Calculated properties

compound; space group; method; permittivity at 633 nm (ε1); permittivity at 633 nm (ε2)
LaY₂Ni₂; C2/c; r2SCAN; -0.76; 21
In3Sn3Se8; R-3m; r²SCAN+rVV10; 9.8; 5.3